Computed values

[LDA] monoclinic C13H10N4O5 (#5), at 1.5 GPa: hole conductivity effective mass (directional harmonic mean) = 2.670 mₑ
[revM11] orthorhombic BeCd3Se2Te2 (#25), on the lattice of BeHg3Se2Te2: calculated direct gap Eg,dir = 5.736 eV, median optical transition energy E_med = 10.06 eV
[r2SCAN] trigonal La2Ga6Al (#164): optical absorption per unit volume of a small spherical particle in water between 400 and 700 nm = 10 μm²/μm³, optical absorption per unit volume of a small spherical particle in water between 700 and 1350 nm = 3.3 μm²/μm³
[r2SCAN] hexagonal YAuZn (#194): imaginary part of the dielectric constant due to interband transitions at 0.5 eV = 44, imaginary part of the dielectric constant due to interband transitions at 0.75 eV = 50, imaginary part of the dielectric constant due to interband transitions at 1 eV = 38, imaginary part of the dielectric constant due to interband transitions at 1.25 eV = 20, imaginary part of the dielectric constant due to interband transitions at 1.5 eV = 14, imaginary part of the dielectric constant due to interband transitions at 2 eV = 11
[r2SCAN] orthorhombic SrMgAl2Sn (#44): calculated band gap in the presence of spin-orbit coupling = 0.00 eV
[r2SCAN] Y4Mg3Rh2 (P2/m): second-order elastic constant C11 = 75.0 GPa, second-order elastic constant C12 = 38.6 GPa, second-order elastic constant C13 = 38.3 GPa, second-order elastic constant C22 = 80.9 GPa, second-order elastic constant C23 = 41.9 GPa, second-order elastic constant C33 = 69.9 GPa
[AFQMC on cohesion (against r²SCAN)] SrCa2P2 (P-3m1): AFQMC correction to the cohesive energy = -0.16 eV atom⁻¹
[r2SCAN] Th3Pt (Cmcm): average Th Bader charge = 0.68 e, average Pt Bader charge = -2.05 e
[r²SCAN+rVV10 with HSE06 band edges] BP(110) [F-43m]/CsPbCl3(110) [Pm-3m] heterostructure: VBO (BP relative to CsPbCl3) = -0.000872 eV, CBO (BP relative to CsPbCl3) = 0.397 eV
[r2SCAN] Sc3Ru2Cd (P4/mmm): DOS(EF) = 0.59 per eV per atom
[r²SCAN+rVV10 with HSE06 band edges] P3221 SiO2(01-11) on I-42d CuAlTe2(110): VBO (SiO2 relative to CuAlTe2) = -3.47 eV, CBO (SiO2 relative to CuAlTe2) = 2.29 eV
[r2SCAN] tetragonal Ba2Mn2OSe2F2(0 0 1) surface (#139), a half-occupied layer of Se termination above Ba, from the bulk band edges: surface IP = 5.07 eV
[r2SCAN] full-Heusler ScCo2Ga: imaginary part of the dielectric constant due to interband transitions at 3 eV = 13, imaginary part of the dielectric constant due to interband transitions at 5 eV = 11
[r2SCAN] Fe2GaAl (Pmmm), (011) surface: surface energy = 1.53 J m⁻²
[r2SCAN] orthorhombic LaNi2As2 (#62): magnetic moment per atom = 0.00 μ_B/atom
[LAK] Yb2Ti2O7 (Fd-3m): formation enthalpy = -3.48 eV atom⁻¹